First-principles data

[r²SCAN] Pt3Zn2Ga [P-3m1]: Ga quadrupolar coupling constant C_Q (absolute value) = 4.28 MHz, highest zero-field quadrupole resonance frequency of the Ga nuclei = 2.14 MHz
[r²SCAN] bismuth copper oxytelluride [P4/nmm]: Cu quadrupolar coupling constant C_Q (absolute value) = 4.56 MHz, highest zero-field quadrupole resonance frequency of the Cu nuclei = 2.28 MHz, V_zz at the O nucleus = -1.34 ×10²¹ V/m², EFG asymmetry parameter η at the O site = 0.00, O quadrupolar coupling constant C_Q (absolute value) = 0.828 MHz, highest zero-field quadrupole resonance frequency of the O nuclei = 0.249 MHz
[r²SCAN] ordered Ta0.5Nb0.5C [R3m]: Nb quadrupolar coupling constant C_Q (absolute value) = 37.1 MHz, highest zero-field quadrupole resonance frequency of the Nb nuclei = 6.18 MHz
[r²SCAN] Ag2TiGeO5 [Cmc21]: Ge quadrupolar coupling constant C_Q (absolute value) = 27.0 MHz, highest zero-field quadrupole resonance frequency of the Ge nuclei = 4.48 MHz
[r2SCAN+rVV10] LaBiS3 [P21/c]: Bi quadrupolar coupling constant C_Q (absolute value) = 236 MHz, highest zero-field quadrupole resonance frequency of the Bi nuclei = 37.0 MHz
[r²SCAN] La6AsO12 [R-3]: As quadrupolar coupling constant C_Q (absolute value) = 11.3 MHz, highest zero-field quadrupole resonance frequency of the As nuclei = 5.65 MHz
[r²SCAN] NH4LuP2O7 [P21/c]: Lu quadrupolar coupling constant C_Q (absolute value) = 634 MHz, highest zero-field quadrupole resonance frequency of the Lu nuclei = 131 MHz
[r²SCAN] Li2TlAlO4 [I-42m]: O quadrupolar coupling constant C_Q (absolute value) = 5.33 MHz, highest zero-field quadrupole resonance frequency of the O nuclei = 1.56 MHz
[r2SCAN+rVV10] Li2SrZrCl8 [P-1]: Sr quadrupolar coupling constant C_Q (absolute value) = 47.5 MHz, highest zero-field quadrupole resonance frequency of the Sr nuclei = 7.42 MHz, V_zz at the Zr nucleus = 7.07 ×10²¹ V/m², EFG asymmetry parameter η at the Zr site = 0.42, Zr quadrupolar coupling constant C_Q (absolute value) = 30.1 MHz, highest zero-field quadrupole resonance frequency of the Zr nuclei = 8.74 MHz
[r²SCAN] BaSrTa2O7 [Immm]: Ta quadrupolar coupling constant C_Q (absolute value) = 1116 MHz, highest zero-field quadrupole resonance frequency of the Ta nuclei = 233 MHz
[r²SCAN] BaMg2PtGe [I4mm]: Mg quadrupolar coupling constant C_Q (absolute value) = 4.16 MHz, highest zero-field quadrupole resonance frequency of the Mg nuclei = 1.20 MHz, V_zz at the Ge nucleus = 6.42 ×10²¹ V/m², EFG asymmetry parameter η at the Ge site = 0.00, Ge quadrupolar coupling constant C_Q (absolute value) = 30.4 MHz, highest zero-field quadrupole resonance frequency of the Ge nuclei = 5.07 MHz
[r2SCAN+U] MgCrP2O7 [P21/c]: Cr quadrupolar coupling constant C_Q (absolute value) = 20.5 MHz, highest zero-field quadrupole resonance frequency of the Cr nuclei = 10.6 MHz